* BaMg5P4 (P2/c, monoclinic): r2SCAN+rVV10 unit cell volume (Z = 2) 450.4 Å³
* TiNiSi2 (Pmmn, orthorhombic): PET-OMat-S (machine-learned potential) unit cell volume 108.9 Å³, number of atoms in the cell 8